Calculated properties

Compound, Symmetry, System, Method, Remark, Result
C32H26N2O2S4, P-1, -, r2SCAN+rVV10, -, energy above hull 157 meV/atom; cohesive energy 5.15 eV/atom; density 1.51 g/cm³
Cs3ZnCl5, I4/mcm, p-type carriers, HSE06 + spin-orbit coupling, "The holes are so heavy that they may hop rather than move in bands, which the calculation assumes", Seebeck coefficient at 300 K (doping 1e+18 per cm³) 762 μV/K; Seebeck coefficient at 300 K (doping 1e+19 per cm³) 563 μV/K; Seebeck coefficient at 300 K (doping 1e+20 per cm³) 366 μV/K; Seebeck coefficient at 300 K (doping 1e+21 per cm³) 168 μV/K
Bi2Sn3P6, R3m, -, MACE-MPA-0 (machine-learned potential), -, lowest optical phonon at the zone centre (negative if imaginary) -94.02 cm⁻¹
CdB12H12, Cc, -, r2SCAN+rVV10, -, volume 8.8 Å³ per atom
Sc2WO6, P42/mnm, -, "r2SCAN with independent particles and HSE06's gap, at long wavelengths", -, long-wave birefringence by independent particles 0.087; long-wave refractive index by independent particles 2.20
AuBiS2, R-3m, -, PET-OMat-S (machine-learned potential), -, lowest optical phonon at the zone centre (negative if imaginary) 39.71 cm⁻¹
beta-MoGe2, I4/mmm, shear strain of +4.5% between the [001] and [100] directions, PBEsol, without LO-TO splitting, highest zone-center phonon frequency 266 cm⁻¹
LaHfPd2, R-3m, -, r2SCAN, -, volume 23.0 Å³ per atom
LaNiAs2, I-4m2, -, r2SCAN+rVV10, -, bulk modulus 103 GPa
LaPdSi2, Cmcm, (001) in-plane biaxial strain of +1.5%, r2SCAN, -, volume 20.0 Å³ per atom
Ba3SbAs, P21/c, -, r2SCAN+rVV10, -, volume 40.8 Å³ per atom
TiO2(100) (P42/mnm) covered by AlInP2(001) (P-4m2) [zincblende (100)], -, -, r2SCAN+rVV10 with HSE06 band edges, -, valence offset (film less substrate) 2.32 eV; conduction offset (film less substrate) 1.13 eV